DFT results

compound, symmetry, functional, result
Y₁₂SnSi₄S₂₈, P1, DFT (r2SCAN), electron effective mass at 9° from the a axis 2.5 m₀; conduction-band effective mass at 2° from the normal to the (001) plane 2.7 m₀; conduction-band effective mass at 8° to the b direction 8.0 m₀
TlAg₂SbCl₆, R-3, r2SCAN+rVV10, electron effective mass in the ab plane 0.68 m₀; conduction-band effective mass along c 1.6 m₀
InZrI₆, C2, r2SCAN+rVV10, electron m* (∥ a) 1.4 m₀; me* along b 2.0 m₀
LuCuB₅O₁₀, Ibam, DFT (r2SCAN), me* along b 25 m₀; conduction-band effective mass along c 36 m₀
Sr₂GaGeN, P2₁/m, DFT (r2SCAN), me* along b 0.36 m₀; conduction-band effective mass at 29° from the normal to the (001) plane 0.47 m₀; electron effective mass at 29° from the a axis 2.4 m₀
FeSeS, P2₁/c, DFT (r2SCAN), me* along b 1.3 m₀; [10−1]-direction electron mass 1.7 m₀; [101]-direction electron mass 2.6 m₀
ThSe₂, Pnma, r2SCAN+rVV10, conduction-band effective mass along c 0.61 m₀; electron m* (∥ a) 0.70 m₀; me* along b 1.0 m₀
Rb₂UBr₅F, Cm, r2SCAN+U, electron effective mass at 9° from the a axis 12 m₀; conduction-band effective mass at 9° from the normal to the (001) plane 16 m₀; me* along b 26 m₀